Calculated properties

DFT-LDA predicts that SnIn<sub>2</sub>GeP<sub>4</sub> (Fmm2) has a density of states within about 0.2 eV of the Fermi energy of 0.121 states/eV per atom.